Simulation summary

[DFT-PBEsol] W4NbMo5 (space group P4/mmm): volume of the unit cell = 156.5 Å³, number of atoms in the cell = 10, volume per atom = 15.65 Å³